When holes in Ba2LaZn2TaO8 (P4/mmm) is calculated with HSE06 + SOC, the thermopower S with 1e+18 carriers/cm³ at 900 K is 647 μV/K, the thermopower S with 1e+19 carriers/cm³ at 900 K is 454 μV/K, the thermopower S with 1e+20 carriers/cm³ at 900 K is 258 μV/K and the thermopower S with 1e+21 carriers/cm³ at 900 K is 79 μV/K.

We ran HSE06 + SOC on electrons as charge carriers in HfPN3 (C2/c) and found that its thermopower S with 1e+18 carriers/cm³ at 900 K is -710 μV/K, its thermopower S with 1e+19 carriers/cm³ at 900 K is -512 μV/K, its thermopower S with 1e+20 carriers/cm³ at 900 K is -313 μV/K and its thermopower S with 1e+21 carriers/cm³ at 900 K is -117 μV/K.

We ran HSE06 + SOC on free holes in Ag2In2TeSe3 (C2) and found that its thermopower S with 1e+18 carriers/cm³ at 900 K is 569 μV/K, its thermopower S with 1e+19 carriers/cm³ at 900 K is 454 μV/K, its thermopower S with 1e+20 carriers/cm³ at 900 K is 268 μV/K and its thermopower S with 1e+21 carriers/cm³ at 900 K is 118 μV/K.

When electrons as charge carriers in L12 scandium trialuminide (Pm-3m) is calculated with HSE06 + SOC, the thermopower S with 1e+18 carriers/cm³ at 900 K is 2 μV/K, the thermopower S with 1e+19 carriers/cm³ at 900 K is 2 μV/K, the thermopower S with 1e+20 carriers/cm³ at 900 K is 2 μV/K and the thermopower S with 1e+21 carriers/cm³ at 900 K is 3 μV/K.

We ran HSE06 + SOC on free holes in TlCu2TaS4 (Ama2) and found that its thermopower S with 1e+18 carriers/cm³ at 900 K is 768 μV/K, its thermopower S with 1e+19 carriers/cm³ at 900 K is 569 μV/K, its thermopower S with 1e+20 carriers/cm³ at 900 K is 372 μV/K and its thermopower S with 1e+21 carriers/cm³ at 900 K is 180 μV/K.

We ran HSE06 + SOC on electrons in SrGaF5 (C2/c) and found that its thermopower S with 1e+18 carriers/cm³ at 900 K is -562 μV/K, its thermopower S with 1e+19 carriers/cm³ at 900 K is -365 μV/K and its thermopower S with 1e+20 carriers/cm³ at 900 K is -179 μV/K.

When holes in vacancy-ordered double perovskite Cs2TeBr6 (Fm-3m) is calculated with r2SCAN + SOC, the thermopower S with 1e+18 carriers/cm³ at 900 K is 755 μV/K, the thermopower S with 1e+19 carriers/cm³ at 900 K is 557 μV/K, the thermopower S with 1e+20 carriers/cm³ at 900 K is 357 μV/K and the thermopower S with 1e+21 carriers/cm³ at 900 K is 151 μV/K.

When holes in BaScS2F (P4/mmm) is calculated with HSE06 + SOC, the thermopower S with 1e+18 carriers/cm³ at 900 K is 625 μV/K, the thermopower S with 1e+19 carriers/cm³ at 900 K is 428 μV/K, the thermopower S with 1e+20 carriers/cm³ at 900 K is 243 μV/K and the thermopower S with 1e+21 carriers/cm³ at 900 K is 123 μV/K.

When electrons in SiC (P3m1) is calculated with r2SCAN + SOC, the thermopower S with 1e+18 carriers/cm³ at 900 K is -621 μV/K, the thermopower S with 1e+19 carriers/cm³ at 900 K is -424 μV/K, the thermopower S with 1e+20 carriers/cm³ at 900 K is -231 μV/K and the thermopower S with 1e+21 carriers/cm³ at 900 K is -68 μV/K.

We ran r2SCAN + SOC on electrons in TiGeO4 (Cmmm) and found that its thermopower S with 1e+18 carriers/cm³ at 900 K is -612 μV/K, its thermopower S with 1e+19 carriers/cm³ at 900 K is -414 μV/K, its thermopower S with 1e+20 carriers/cm³ at 900 K is -228 μV/K and its thermopower S with 1e+21 carriers/cm³ at 900 K is -103 μV/K.

We ran HSE06 + SOC on electrons in HgCd3S4 (Pmn21) and found that its thermopower S with 1e+18 carriers/cm³ at 900 K is -402 μV/K, its thermopower S with 1e+19 carriers/cm³ at 900 K is -213 μV/K and its thermopower S with 1e+20 carriers/cm³ at 900 K is -75 μV/K.

When free holes in SrAgScS3 (P21/m) is calculated with HSE06 + SOC, the thermopower S with 1e+18 carriers/cm³ at 900 K is 650 μV/K, the thermopower S with 1e+19 carriers/cm³ at 900 K is 452 μV/K, the thermopower S with 1e+20 carriers/cm³ at 900 K is 256 μV/K and the thermopower S with 1e+21 carriers/cm³ at 900 K is 76 μV/K.

When electrons as charge carriers in Sr2MgCrN4 (Pmmn) is calculated with HSE06 + SOC, the thermopower S with 1e+18 carriers/cm³ at 900 K is -690 μV/K, the thermopower S with 1e+19 carriers/cm³ at 900 K is -492 μV/K, the thermopower S with 1e+20 carriers/cm³ at 900 K is -295 μV/K and the thermopower S with 1e+21 carriers/cm³ at 900 K is -113 μV/K.

When holes in Ba4Ta2WO12 (R3m) is calculated with r2SCAN + SOC (remark: The holes are so heavy that they may hop rather than move in bands, which the calculation assumes), the thermopower S with 1e+18 carriers/cm³ at 900 K is 856 μV/K, the thermopower S with 1e+19 carriers/cm³ at 900 K is 658 μV/K, the thermopower S with 1e+20 carriers/cm³ at 900 K is 459 μV/K and the thermopower S with 1e+21 carriers/cm³ at 900 K is 259 μV/K.

When electrons in PbIF (P4/nmm) is calculated with r2SCAN + SOC, the thermopower S with 1e+18 carriers/cm³ at 900 K is -549 μV/K, the thermopower S with 1e+19 carriers/cm³ at 900 K is -353 μV/K, the thermopower S with 1e+20 carriers/cm³ at 900 K is -179 μV/K and the thermopower S with 1e+21 carriers/cm³ at 900 K is -99 μV/K.

We ran r2SCAN + SOC on free holes in Ba2Zn2ClF7 (P21/m) and found that its thermopower S with 1e+18 carriers/cm³ at 900 K is 839 μV/K, its thermopower S with 1e+19 carriers/cm³ at 900 K is 641 μV/K, its thermopower S with 1e+20 carriers/cm³ at 900 K is 442 μV/K and its thermopower S with 1e+21 carriers/cm³ at 900 K is 243 μV/K.

When free holes in rock-salt potassium fluoride is calculated with r2SCAN + SOC (remark: The holes are so heavy that they may hop rather than move in bands, which the calculation assumes), the thermopower S with 1e+18 carriers/cm³ at 900 K is 998 μV/K, the thermopower S with 1e+19 carriers/cm³ at 900 K is 800 μV/K, the thermopower S with 1e+20 carriers/cm³ at 900 K is 601 μV/K and the thermopower S with 1e+21 carriers/cm³ at 900 K is 403 μV/K.

When electrons in Sr5Sn2P6 (Pbam) is calculated with r2SCAN + SOC (remark: The undoped crystal's own electrons and holes change the coefficient by 10 μV/K or more up to 10¹⁸ per cm³ at 900 K, and the second set's often at heavier doping and lower temperature too. Those values hang on the gap, and on giving electrons and holes the same relaxation time. r2SCAN usually makes a gap too narrow. HSE06 gives these bands a gap of 1.02 eV), the thermopower S with 1e+18 carriers/cm³ at 900 K is -291 μV/K, the thermopower S with 1e+19 carriers/cm³ at 900 K is -330 μV/K and the thermopower S with 1e+20 carriers/cm³ at 900 K is -176 μV/K.

We ran HSE06 + SOC on free holes in molybdenum sulfide selenide (P-6m2) and found that its thermopower S with 1e+18 carriers/cm³ at 900 K is 395 μV/K, its thermopower S with 1e+19 carriers/cm³ at 900 K is 470 μV/K, its thermopower S with 1e+20 carriers/cm³ at 900 K is 279 μV/K and its thermopower S with 1e+21 carriers/cm³ at 900 K is 116 μV/K.

We ran HSE06 + SOC on free holes in CuP10 (P-1) and found that its thermopower S with 1e+18 carriers/cm³ at 900 K is 685 μV/K, its thermopower S with 1e+19 carriers/cm³ at 900 K is 487 μV/K, its thermopower S with 1e+20 carriers/cm³ at 900 K is 288 μV/K and its thermopower S with 1e+21 carriers/cm³ at 900 K is 84 μV/K.

We ran r2SCAN + SOC on free holes in BaNbO3 (P63/mmc) (remark: The undoped crystal's own electrons and holes change the coefficient by 10 μV/K or more up to 10¹⁹ per cm³ at 300 K, up to 10²⁰ at 600 K and up to 10²⁰ at 900 K, and the second set's often at heavier doping and lower temperature too. Those values hang on the gap, and on giving electrons and holes the same relaxation time. r2SCAN usually makes a gap too narrow. HSE06 gives these bands a gap of 0.84 eV) and found that its thermopower S with 1e+20 carriers/cm³ at 900 K is 90 μV/K and its thermopower S with 1e+21 carriers/cm³ at 900 K is 110 μV/K.

We ran HSE06 + SOC on holes in Cs2AgInCl6 double perovskite (Fm-3m) and found that its thermopower S with 1e+18 carriers/cm³ at 900 K is 735 μV/K, its thermopower S with 1e+19 carriers/cm³ at 900 K is 537 μV/K, its thermopower S with 1e+20 carriers/cm³ at 900 K is 338 μV/K and its thermopower S with 1e+21 carriers/cm³ at 900 K is 138 μV/K.

We ran HSE06 + SOC on holes in Rb2Se3 (Cmc21) and found that its thermopower S with 1e+18 carriers/cm³ at 900 K is 757 μV/K, its thermopower S with 1e+19 carriers/cm³ at 900 K is 566 μV/K, its thermopower S with 1e+20 carriers/cm³ at 900 K is 368 μV/K and its thermopower S with 1e+21 carriers/cm³ at 900 K is 171 μV/K.

When free holes in CaGa2As2 (R-3m) is calculated with r2SCAN + SOC (remark: The undoped crystal's own electrons and holes change the coefficient by 10 μV/K or more up to 10¹⁹ per cm³ at 600 K and up to 10¹⁹ at 900 K, and the second set's often at heavier doping and lower temperature too. Those values hang on the gap, and on giving electrons and holes the same relaxation time. r2SCAN usually makes a gap too narrow. HSE06 gives these bands a gap of 0.38 eV), the thermopower S with 1e+19 carriers/cm³ at 900 K is 98 μV/K and the thermopower S with 1e+20 carriers/cm³ at 900 K is 96 μV/K.

We ran r2SCAN + SOC on free holes in ScZn3P3 (P63/mmc) (remark: The undoped crystal's own electrons and holes change the coefficient by 10 μV/K or more up to 10¹⁹ per cm³ at 600 K and up to 10²⁰ at 900 K, and the second set's often at heavier doping and lower temperature too. Those values hang on the gap, and on giving electrons and holes the same relaxation time. r2SCAN usually makes a gap too narrow) and found that its thermopower S with 1e+20 carriers/cm³ at 900 K is 174 μV/K and its thermopower S with 1e+21 carriers/cm³ at 900 K is 89 μV/K.

We ran r2SCAN + SOC on free holes in selenium disulfide (P1) and found that its thermopower S with 1e+18 carriers/cm³ at 900 K is 762 μV/K, its thermopower S with 1e+19 carriers/cm³ at 900 K is 564 μV/K, its thermopower S with 1e+20 carriers/cm³ at 900 K is 366 μV/K and its thermopower S with 1e+21 carriers/cm³ at 900 K is 178 μV/K.

We ran HSE06 + SOC on free holes in Pb3Zr2TiO9 (Cm) and found that its thermopower S with 1e+18 carriers/cm³ at 900 K is 660 μV/K, its thermopower S with 1e+19 carriers/cm³ at 900 K is 462 μV/K, its thermopower S with 1e+20 carriers/cm³ at 900 K is 269 μV/K and its thermopower S with 1e+21 carriers/cm³ at 900 K is 120 μV/K.

When holes in Ti2NiRuSb2 (I-42d) is calculated with r2SCAN + SOC (remark: The undoped crystal's own electrons and holes change the coefficient by 10 μV/K or more up to 10¹⁹ per cm³ at 600 K and up to 10²⁰ at 900 K, and the second set's often at heavier doping and lower temperature too. Those values, of which some even have their sign reversed, hang on the gap, and on giving electrons and holes the same relaxation time. HSE06 gives these bands a gap of 0.75 eV), the thermopower S with 1e+18 carriers/cm³ at 900 K is -2 μV/K, the thermopower S with 1e+19 carriers/cm³ at 900 K is 116 μV/K, the thermopower S with 1e+20 carriers/cm³ at 900 K is 341 μV/K and the thermopower S with 1e+21 carriers/cm³ at 900 K is 199 μV/K.

We ran r2SCAN + SOC on electrons as charge carriers in Mg2ZnSeS2 (Cmc21) and found that its thermopower S with 1e+18 carriers/cm³ at 900 K is -454 μV/K, its thermopower S with 1e+19 carriers/cm³ at 900 K is -260 μV/K and its thermopower S with 1e+20 carriers/cm³ at 900 K is -100 μV/K.

We ran HSE06 + SOC on holes in Sr3GeO (Pnma) and found that its thermopower S with 1e+18 carriers/cm³ at 900 K is 360 μV/K, its thermopower S with 1e+19 carriers/cm³ at 900 K is 384 μV/K, its thermopower S with 1e+20 carriers/cm³ at 900 K is 207 μV/K and its thermopower S with 1e+21 carriers/cm³ at 900 K is 71 μV/K.

We ran HSE06 + SOC on electrons as charge carriers in K2PdAs2 (Cmcm) and found that its thermopower S with 1e+18 carriers/cm³ at 900 K is -781 μV/K, its thermopower S with 1e+19 carriers/cm³ at 900 K is -590 μV/K, its thermopower S with 1e+20 carriers/cm³ at 900 K is -391 μV/K and its thermopower S with 1e+21 carriers/cm³ at 900 K is -195 μV/K.

We ran HSE06 + SOC on free holes in LaMg3Bi3 (R-3) and found that its thermopower S with 1e+18 carriers/cm³ at 900 K is 103 μV/K, its thermopower S with 1e+19 carriers/cm³ at 900 K is 212 μV/K and its thermopower S with 1e+20 carriers/cm³ at 900 K is 158 μV/K.